DFT results

| crystal | symmetry | system | functional | remark | result |
|---|---|---|---|---|---|
| cesium thallium magnesium bromide (CsTlMgBr6) | P312, no. 149 | - | r²SCAN+rVV10 | - | electron occupation of the 5p subshell per cesium atom 6.0; occupied Cs 5p band centre relative to the VBM -6.47 eV; electron occupation of the 6s subshell per thallium atom 1.1; occupied Tl 6s band centre relative to the VBM -5.35 eV; electron occupation of the 6p subshell per thallium atom 1.4; electron occupation of the 4p subshell per bromine atom 5.5 |
| GeMg2SiSr | I4mm, no. 107 | - | r2SCAN | - | avg. Bader charge (Sr) 1.38 e; avg. Bader charge (Mg) 1.50 e; avg. Bader charge (Ge) -2.20 e; avg. Bader charge (Si) -2.17 e |
| wurtzite GaN | P63mc | Ca on Ga's site next to Ca on Ga's site | HSE06 | - | net spin moment at charge -1 1 Bohr magnetons; net spin moment at charge -2 0 Bohr magnetons |
| epsilon-Cu3Sb | Pmmn | - | r2SCAN | without LO-TO splitting | ω_max(Γ) 204 cm-1 |
| sodalite-type Al6Ca4O13 | - | As replacing Al (AsAl), doped with 16.7% arsenic | r²SCAN+D3(BJ)-ATM+SOC | - | calculated widest gap in the density of states around EF 3.902 eV; calculated E_gap (HOMO-LUMO) 3.902 eV |
| hR6-CaSi2 | - | - | r2SCAN | - | phonon cutoff frequency 449 cm-1; arithmetic mean of the phonon frequencies 246 cm-1; first-moment Debye temperature 472 K; width of the largest phonon bandgap 58 cm-1; zero-point vibrational energy (ZPVE) 45.7 meV atom⁻¹; constant-volume specific heat capacity at 298 K 0.682 kJ/(kg K) |
| GeO8Po3 | Ia-3, no. 206 | - | HSE06, of the electrons alone, at long wavelengths | - | refractive index (RI) 2.279; birefringence 0.000 |
| CrSn2O6 | P42/mnm | - | LDA | - | total magnetic moment per atom 0.22 μ_B/atom |
| zirconium niobium nitride (ZrNb5N6) | P-6m2, no. 187 | - | MACE-MPA-0 (machine-learned potential) | - | formation enthalpy -1.21 eV atom⁻¹ |
| P63/mmc MoTe2(0001) on P-3m1 SrMg2N2(0001) | - | - | r²SCAN+rVV10 with HSE06 band edges | - | hole barrier from the film into the substrate -0.484 eV; electron barrier from the substrate into the film -2.22 eV |
| face-centered cubic Ag(100)/tetragonal Cu2WS4(001) junction | - | - | r²SCAN+rVV10 | this method failed a lab check: work of separation | work of separation (WoS) 0.661 J/m² |
| CuFNbO3 | P-1, no. 2 | - | r²SCAN and HSE06 | - | static k value 12.2 |
| barium rhenium oxide (BaReO3) | C2/m, no. 12 | - | HSE06 | - | calculated Eg 1.75 eV |
| potassium vanadium chloride (KVCl5) | Imm2, no. 44 | - | r²SCAN+U+rVV10 | - | formation enthalpy -1.47 eV atom⁻¹ |
| Ir-Ti-Sn compound Ir2TiSn | I4/mmm, no. 139 | - | r2SCAN | - | unscreened Drude plasma frequency ħω_p 2.83 eV; smallest eigenvalue of the unscreened plasma frequency tensor 1.91 eV; lowest bulk plasmon energy 15.22 eV; solar absorptance αs (opaque) 47 %; T_lum (film thickness 10 nm) 17 %; energy width ΔE of the hyperbolic window 0.00 eV |
| ruthenium platinum antimonide (RuPtSb6) | C2/m, no. 12 | - | r²SCAN+rVV10 | - | N(EF) 0.003 per eV per atom |
| Sr-Zn compound SrZn3 | Pnma, no. 62 | - | r2SCAN | - | formation enthalpy -0.22 eV atom⁻¹ |
| La3Pt2Zn2Si4 | Immm | - | r2SCAN | - | elastic stiffness constant C44 57.2 GPa; elastic stiffness constant C55 54.6 GPa; elastic stiffness constant C66 51.8 GPa |
| Ba2ErPO6 | Fm-3m | - | HSE06 | doubtful: the run may have ended in a false, metastable or unconverged electronic or spin state | calculated Eg 0.00 eV |
| bismuth magnesium vanadium oxide (BiMg2VO6) | Pnma, no. 62 | (3 0 1) surface, a half layer of O termination above a half layer of O and Mg, from the bulk band edges | r2SCAN | - | surface ionization potential 6.74 eV |
| hafnium zinc nitride (Hf2ZnN) | P6_3/mmc, no. 194 | at p = 1.5 GPa | rev-vdW-DF2 | - | density of states within about 0.2 eV of the Fermi energy 0.387 states/eV per atom |
| Ca6Ag2Sn7 | C2/m | - | r2SCAN | - | elastic stiffness constant C11 79.3 GPa; elastic stiffness constant C12 30.4 GPa; elastic stiffness constant C13 30.7 GPa; elastic stiffness constant C22 75.9 GPa; elastic stiffness constant C23 26.6 GPa; elastic stiffness constant C33 87.7 GPa |
| lead platinum oxide (Pb2PtO4) | Pbam, no. 55 | - | HSE06 | - | calculated min. direct gap 1.11 eV; calculated energy gap including spin-orbit interaction 1.14 eV |
| BaCl2Hg2O2 | P4/mbm, no. 127 | - | r2SCAN | - | bulk modulus B 49 GPa |